1. rhombohedral Ba6Tc2ON6 (space group R-3): r²SCAN mean Bader charge (Ba) 1.37 e, mean Bader charge (Tc) 1.07 e, mean Bader charge (O) -1.45 e, mean Bader charge (N) -1.43 e
2. K2TlRhF6 (space group Fm-3m): r²SCAN mean Bader charge (K) 0.92 e, mean Bader charge (Tl) 0.93 e, mean Bader charge (Rh) 1.62 e, mean Bader charge (F) -0.73 e
3. pyrochlore In2Ir2O7: r²SCAN mean Bader charge (In) 1.94 e, mean Bader charge (Ir) 1.85 e, mean Bader charge (O) -1.08 e
4. orthorhombic Hf6C4As (space group Cmcm): r²SCAN mean Bader charge (Hf) 1.75 e, mean Bader charge (C) -2.18 e, mean Bader charge (As) -1.76 e
5. cubic Ag3InTiTe4 (space group P-43m): r2SCAN+rVV10 mean Bader charge (Ag) 0.11 e, mean Bader charge (In) 0.61 e, mean Bader charge (Ti) 1.43 e, mean Bader charge (Te) -0.59 e
6. monoclinic TiNb2Te2Se4 (space group Cm): r2SCAN+rVV10 mean Bader charge (Ti) 1.41 e, mean Bader charge (Nb) 1.55 e, mean Bader charge (Te) -0.67 e, mean Bader charge (Se) -0.79 e
7. Yb2Ni21B6 (space group Fm-3m): r²SCAN mean Bader charge (Yb) 1.38 e, mean Bader charge (Ni) -0.04 e, mean Bader charge (B) -0.31 e
8. rhombohedral Mn4Ni8Ga3Ge (space group R-3m): r²SCAN mean Bader charge (Mn) 0.67 e, mean Bader charge (Ni) -0.40 e, mean Bader charge (Ga) 0.21 e, mean Bader charge (Ge) -0.10 e
9. triclinic Ag7AlF12 (space group P-1): r²SCAN mean Bader charge (Ag) 0.92 e, mean Bader charge (Al) 2.63 e, mean Bader charge (F) -0.76 e
10. Y6NiGe2 (space group P-62m): r²SCAN mean Bader charge (Y) 1.26 e, mean Bader charge (Ni) -2.79 e, mean Bader charge (Ge) -2.37 e
11. ScTi2In (space group Cmcm): r²SCAN mean Bader charge (Sc) 1.30 e, mean Bader charge (Ti) 0.30 e, mean Bader charge (In) -1.90 e
12. orthorhombic La2AgSi3 (space group Imm2): r²SCAN mean Bader charge (La) 1.48 e, mean Bader charge (Ag) -0.76 e, mean Bader charge (Si) -0.73 e